First-principles data

DFT-r2SCAN gives half-Heusler MnNiAs an unscreened free-carrier plasma energy ħω_p of 4.95 eV, a lowest plasmon energy of 1.33 eV, a width of the transparent window on the high-energy side of the plasmon of 0.00 eV, a percentage of solar radiation absorbed by an opaque slab of 52 %, a daylight transmittance of a 10 nm film of 36 % and a mean imaginary dielectric constant ε₂ due to interband transitions at wavelengths of 800 to 2500 nm of 11.

DFT-r2SCAN gives Sr$_2$AuO$_3$ (space group Immm) an unscreened free-carrier plasma energy ħω_p of 3.33 eV, an unscreened plasma energy (minimum over polarisation directions) of 0.08 eV, an onset of interband transitions of 2.11 eV, a percentage of solar radiation absorbed by an opaque slab of 66 % and a spectral width of the indefinite-permittivity range of 1.80 eV.

r2SCAN+rVV10 gives AgBr$_2$ (space group C2/m) an unscreened free-carrier plasma energy ħω_p of 3.31 eV, an unscreened plasma energy (minimum over polarisation directions) of 0.40 eV, a lowest plasmon energy of 3.02 eV, an onset of interband transitions of 0.87 eV, a width of the transparent window on the high-energy side of the plasmon of 0.63 eV and a −Re(ε)/Im(ε) at a wavelength of 633 nm of 0.56.

DFT-r2SCAN predicts that ZrPtAu (space group Cmcm) has an unscreened free-carrier plasma energy ħω_p of 4.53 eV, an unscreened plasma energy (minimum over polarisation directions) of 4.33 eV, a lowest plasmon energy of 12.14 eV, a percentage of solar radiation absorbed by an opaque slab of 54 %, a daylight transmittance of a 10 nm film of 26 % and a spectral width of the indefinite-permittivity range of 0.00 eV.